Compound, Space group, Theory, Volume of the conventional unit cell (hexagonal axes) [Å³], Number of formula units Z
CaBi2Te4 (calcium bismuth telluride), R-3m, HSEsol, 705.8, 3